[HSE06] Hf3Zr2S8Te2, freestanding sheet: ionization potential (IP) = 5.51 eV